r²SCAN gives Ba₅TbTe₃ [P1̄, #2] a volume of the unit cell of 6863 Å³, a number of formula units Z of 16 and a volume per atom of 47.66 Å³. PET-OMat-S (machine-learned potential) predicts that NbWAl₁₀ [P312, #149] has a unit-cell volume of 190.0 Å³, a number of formula units Z of 1 and a volume per atom of 15.83 Å³. GFN1-xTB (tight binding) gives Al2Ga2PAs3 [Pmm2] a unit cell volume of 180.0 Å³ and a number of formula units Z of 1. WC predicts that TiTaPtAl₃ [Amm2, #38] has a volume of the conventional unit cell (Z = 2) of 186.6 Å³. HSEsol gives Ti2SnO6 [P-31m] a volume of the conventional unit cell of 93.96 Å³, a number of atoms in the cell of 9 and a volume per atom of 10.44 Å³. PET-OMat-S (machine-learned potential) predicts that CuPt-ordered Ga₂PAs [R3m, #160] has a unit-cell volume (hexagonal axes) of 267.6 Å³ and a number of formula units Z of 3. rev-vdW-DF2 gives KBiTe2 [R-3m] a unit cell volume (hexagonal axes) of 441.0 Å³, a number of formula units Z of 3 and a volume per atom of 36.75 Å³. MACE-MPA-0 (machine-learned potential) gives MoNb₂N₃ [P6₃/mmc, #194] a volume of the unit cell (Z = 2) of 127.8 Å³. DFT-LDA gives WPdGe [P6̄2m, #189] a volume of the conventional unit cell (Z = 3) of 131.8 Å³. r²SCAN gives NiCuAl [Cmcm] a volume of the unit cell (12 atoms) of 140.2 Å³ and a volume per atom of 11.68 Å³. AM05 predicts that Cd₄STe₃ [I4̄2m, #121] has a unit-cell volume of 511.7 Å³ and a number of formula units Z of 2. LAK gives IrGe₂ [I4/mcm, #140] a unit-cell volume of 196.1 Å³, a number of atoms in the cell of 12 and a volume per atom of 16.34 Å³. r²SCAN gives LiBa2NF2 [Immm] a unit cell volume (Z = 2) of 251.6 Å³. r²SCAN predicts that AlWSbO₆ [P3, #143] has a unit cell volume (Z = 1) of 118.9 Å³. PBE+U gives Sr₃CoTaO₇ [Aea2, #41] a volume of the unit cell of 673.9 Å³ and a number of atoms in the cell of 48. DFT-LDA predicts that Cu₂CdSiSe₂Te₂ [Fmm2, #42] has a unit cell volume (32 atoms) of 760.1 Å³.